Calculated properties

HSE gives an Al-for-Cu substitution (Al_Cu) in CuBi2O4 in I4/mmm (1 in 5) a density of states within about 0.4 eV of the Fermi level of 0.075 states/eV per atom.
r²SCAN gives Zn2Rh2Ba in I4/mmm a states at the Fermi level of 0.35 per eV per atom.